DFT results

Crystal  Space group  Case  Functional  Remark  Result
bromine pentafluoride  No. 36  -  r2SCAN+rVV10  -  m$_{h}$* along c 1.2 mₑ; m$_{h}$* (∥ a) 2.0 mₑ; hole effective mass along b 42 mₑ
Hf$_{2}$ZrTiN$_{4}$  No. 166  (11$\bar{2}$0) face, 4.7 Å film  optPBE-vdW  -  density of states within about 0.2 eV of the Fermi energy 0.630 states/eV per atom
Ba2Ag6Ga3  P-62m  -  r2SCAN  -  modulus of the gallium nuclear quadrupole coupling e²Qq/h 4.09 MHz; maximum gallium nuclear quadrupole resonance (NQR) frequency 2.22 MHz
Nb$_{2}$V$_{3}$Ge  No. 166  -  r2SCAN  -  unscreened intraband plasma energy 3.67 eV; minimum unscreened ħω_p over polarizations 3.59 eV; lowest-energy plasmon 20.04 eV; plasmonic quality factor −ε$_{1}$/ε$_{2}$ at 633 nm 0.01; opaque-surface solar absorptance α$_{sol}$ 38 %; luminous transmittance T$_{lum}$ for a 10 nm thin film 16 %
Rb$_{2}$O$_{2}$H$_{2}$SeCl$_{4}$  No. 36  -  r2SCAN  signs depend on the cell's orientation  ionic contribution to the clamped EO tensor element r$_{51}$ 4.69 pm/V; ionic contribution to the clamped EO tensor element r$_{42}$ 3.01 pm/V; ionic contribution to the clamped EO tensor element r$_{33}$ -0.86 pm/V; ionic contribution to the clamped EO tensor element r$_{23}$ -0.98 pm/V; ionic contribution to the clamped EO tensor element r$_{13}$ -0.46 pm/V
HfGe on Si(110)  -  -  r2SCAN  -  energy per unit interface area 0.488 J m-2
CrUSe$_{4}$  No. 10  -  r2SCAN+rVV10  -  total magnetic moment per atom 0.0 μ_B/atom
chromium(III) tetraphosphate  No. 14  -  HSE06  -  high-frequency relative permittivity 2.88; index of refraction (n) 1.70; Δn 0.034; below-gap reflectance 0.067; optical polarizability 20.8 Å³ per formula unit